DFT results

We ran WC on rutile GeO2 (P42/mnm) and found that its volume of the conventional unit cell is 58.17 Å³ and its number of atoms in the cell is 6.
We ran HSE06 on Mo3Ca2O8 (P6_3mc) and found that its volume of the conventional unit cell is 324.0 Å³ and its number of formula units Z is 2.
When Ti6CO2 (P-31m) is calculated with PBEsol, the volume of the conventional unit cell is 108.8 Å³ and the number of formula units Z is 1.
We ran HSE06 on NaSbSeS (P2/m) and found that its volume of the conventional unit cell is 193.7 Å³ and its number of atoms in the cell is 8.